compound; space group; method; unit cell volume [Å³]; number of formula units Z; volume per atom [Å³]
Sc2InN3; Immm; DFT (PBEsol); 140.0; 2; 11.67